Formula; Space group; Theory; Result
SnPtGe; #216; revTPSS; unit-cell volume (Z = 4) 239.5 Å³
Mg2Co2In; #127; r2SCAN; cell volume V (10 atoms) 168.2 Å³
AlTaO4; Pbcn; r2SCAN; unit cell volume (24 atoms) 240.2 Å³
Cs2AgF4; #64; r2SCAN+rVV10; "cell volume V 577.1 Å³; number of formula units Z 4"
hexagonal diamond Si; P63/mmc; r2SCAN; "volume of the unit cell 80.46 Å³; number of atoms in the cell 4"
RuPtAl2; Pmmm; MACE-MPA-0 (machine-learned potential); conventional cell volume (4 atoms) 55.73 Å³
Mg4Hg2S5Se; #156; PBEsol; cell volume (Z = 1) 288.4 Å³
Ti6C5; C2/m; r2SCAN; "unit cell volume 244.2 Å³; number of formula units Z 2; volume per atom 11.10 Å³"
Sc2CoZn3; R-3m; r2SCAN; unit cell volume (hexagonal axes, 18 atoms) 283.5 Å³
C15 TaV2; Fd-3m; LDA; "cell volume 342.0 Å³; number of formula units Z 8"
Rh2NbSb; #139; r2SCAN; "unit cell volume 129.4 Å³; number of atoms in the cell 8"
Hg2TcBr8; #12; r2SCAN+rVV10; "cell volume V 667.3 Å³; number of formula units Z 2"
Ir9HgSn8Bi2; #166; r2SCAN; "unit-cell volume (hexagonal axes) 1259 Å³; number of atoms in the cell 60"
Hg3MgSe2Te2; #160; BEEF-vdW; unit cell volume (hexagonal axes, 24 atoms) 812.7 Å³
Dy2CuB8O16; P21/c; r2SCAN; volume of the conventional unit cell (Z = 2) 528.7 Å³
Zn3(AsO4)2; P21/c; r2SCAN; "cell volume 638.6 Å³; number of formula units Z 4"
Pb2HfNbO6; #25; PBEsol; unit cell volume (Z = 1) 137.2 Å³
FeGa; #221; rSCAN; "unit cell volume 25.31 Å³; number of formula units Z 1"
V4W3Mo4; #12; r2SCAN; "volume of the conventional unit cell 326.0 Å³; number of formula units Z 2; volume per atom 14.82 Å³"
NbI5; P-1; r2SCAN+D3; "unit cell volume 469.1 Å³; number of formula units Z 2"
WMoO2Cl4; #12; r2SCAN+U+rVV10; "cell volume 321.8 Å³; number of atoms in the cell 16"
Ta3MoSiP3; #25; r2SCAN+rVV10; "unit-cell volume 123.7 Å³; number of formula units Z 1"
Li2NiFe3F12; P2; r2SCAN+U; "unit cell volume 198.0 Å³; number of atoms in the cell 18"
Ca2In; #62; r2SCAN+rVV10; "cell volume V 379.4 Å³; number of formula units Z 4; volume per atom 31.62 Å³"